Simulation summary

crystal, symmetry, case, method, remark, computed band gap [eV]
silver orthovanadate, I-42m, -, DFT-r2SCAN, -, 0.86
AgCu2TeS, P21/m, -, DFT-HSE06, -, 0.00
Al2Ga3P4Sb, R3m, -, DFT-HSE06, -, 0.60
VW2Si6, C222, -, HISS, -, 0.00
Sc3Ru2NiSn3, P-62m, "(10-10) face, 12.8 Å thick", DFT-HSE06, -, 0.00
Ti2Sn, P63/mmc, uniaxial [11-20] strain of +1.5%, DFT-r2SCAN, -, 0.00
Tl3NdDy2Te6, C2/m, -, DFT-HSE06, 4f levels left out, 0.94
LaBi2O4Br, P4/mmm, at the lattice parameters of YBi2O4Br, PBE0-1/3+SOC, -, 3.07
AgBi2SbTe4, P2/m, -, r2SCAN+rVV10, -, 0.00
Ba3Be4Si4B4O21, Pmn21, -, DFT-HSE06, -, 7.65
Hf3CuN, Cmcm, -, DFT-HSE06, -, 0.00
LaYInGa, P4mm, -, HISS+SOC, -, 0.00